First-principles data

| formula | space group | theory | ρ [g/cc] | decomposition energy (negative if stable) [meV per atom] | cohesive energy Ec [eV/atom] | measured |
|---|---|---|---|---|---|---|
| AlSCl | Pca21 | r²SCAN+rVV10 | 2.21 | 12 | 4.22 | AlSCl (orthorhombic): density = 1.87 g/cm³ |